Simulation summary

According to HSE06, Al2GaInSb4 (P222) (under +2.25% shear between [010] and [100]) has a calculated band gap Eg of 0.00 eV. At the r2SCAN level, N6NbTi5 (C2/m) shows a main component Vzz of the EFG tensor at Nb of -0.18 ×10²¹ V/m², a Nb quadrupolar asymmetry parameter ηQ of 0.31, a magnitude of CQ(Nb) of 1.38 MHz and a Nb NQR frequency ν_NQR (highest line) of 0.228 MHz. According to r2SCAN, Na2Ti3O7 (P21/m) has a first-order pressure coefficient of the electronic gap of 17.9 meV/GPa, a calculated band-gap deformation potential dE_g/d ln V of -1.81 eV, a calculated hydrostatic deformation potential of the lowest direct gap (dE/d ln V) of -1.73 eV and a bulk modulus −V(∂P/∂V) of 101 GPa. At the r2SCAN+rVV10, quasi-harmonic to first order level, RuSeTe (P2_13) shows a direction-averaged linear expansion coefficient αL(300 K) computed with the r2SCAN functional of 7.4 ppm/°C, a r²SCAN mean coefficient of linear thermal expansion (CLTE) between 300 and 1000 K of 7.8 ppm/°C, a mode-averaged Grüneisen parameter at 300 K calculated with the r²SCAN functional of 1.53 and an αV BT (300 K, r²SCAN) of 2.98 MPa/K. At the r2SCAN level, Lu2O7Pb4 (P-42m) shows a formation energy per atom of -2.13 eV/atom. According to LDA (VWN), SrZrSb (I4/mmm) (+3.6% biaxial strain in the (001) plane) has a DOS near EF (about ±0.2 eV) of 1.125 states/eV per atom. At the optB86b-vdW level, Pu(010) surface (Fddd) (12.4-Å-thick slab) shows a DOS near EF (about ±0.2 eV) of 2.615 states/eV per atom. At the r2SCAN level, Al2HfV (P4/mmm) shows a net spin moment of 0.00 μB/atom. At the r2SCAN level, AgHg2GaTe4 (I-42m) (-2.4% biaxial strain in the (001) plane) shows a V/N of 32.5 Å³ per atom. According to HSE06, LiNi4Sc (F-43m) (remark: doubtful: it includes the strain energy of another functional's geometry) has a formation energy per atom of -0.25 eV/atom. At the r2SCAN level, CrPd14Sn (P4/mmm) shows a Sn 5p orbital occupancy per atom of 2.5 and a centroid of the occupied Sn 5p PDOS (EF = 0) of -4.34 eV. According to r2SCAN, KNaO7P2Zn (P2_1/c) has an E_hull of 0.0 meV per atom, an atomisation energy per atom of 4.87 eV/atom and a ρ of 2.96 g/cm3.